Simulation summary

We ran r²SCAN on Mg3Ru2In5 in R-3m and found that its cell volume (hexagonal axes, 30 atoms) is 708.6 Å³ and its volume per atom is 23.62 Å³.
When In$_3$Ga$_3$Al$_4$P$_6$Bi$_4$ in Cm is calculated with PET-OMat-S (machine-learned potential), the volume of the unit cell is 1083 Å³ and the number of atoms in the cell is 40.